TiAl₂/diamond(100) Schottky contact | r²SCAN | interface energy per unit area: 3.41 J m⁻²
CoSi2 on Si(001), with segregated B | r²SCAN | interface energy per unit area: 1.33 J m⁻²
molybdenum disilicide/CdZnTe₂(110) Schottky contact | r²SCAN | interface energy per unit area: 1.89 J m⁻²
NbCr₂/zinc sulfide (001) Schottky contact | r²SCAN | interface energy per unit area: 0.64 J m⁻²
YCu₅/6H-SiC(0001) Schottky contact | r²SCAN | interface energy per unit area: 1.22 J m⁻²
hafnium diboride/InAlAs₂(110) Schottky contact | r²SCAN | interface energy per unit area: 1.84 J m⁻²
Nb₃Te/aluminum nitride (0001) Schottky contact | r²SCAN | interface energy per unit area: 2.24 J m⁻²
lanthanum dicarbide/zinc oxide (0001̄) Schottky contact | r²SCAN | interface energy per unit area: -3.45 J m⁻²
ErSb on Ge(001) | r²SCAN | interface energy per unit area: 0.84 J m⁻²
tungsten/boron arsenide (001) Schottky contact | r²SCAN | interface energy per unit area: 2.10 J m⁻²
Mg₂Er/6H-SiC(0001̄) Schottky contact | r²SCAN | interface energy per unit area: 1.01 J m⁻²
Ru₂Si/silicon(100) Schottky contact, with segregated Y | r²SCAN | interface energy per unit area: -0.48 J m⁻²
TiNi₂Ga/gallium nitride (0001) Schottky contact | r²SCAN | interface energy per unit area: 2.03 J m⁻²
TaPd₂/InGaAs₂(110) Schottky contact | r²SCAN | interface energy per unit area: 0.58 J m⁻²
gold/zinc sulfide (110) Schottky contact | r²SCAN | interface energy per unit area: 1.05 J m⁻²
silver/gallium nitride (0001̄) Schottky contact | r²SCAN | interface energy per unit area: 1.68 J m⁻²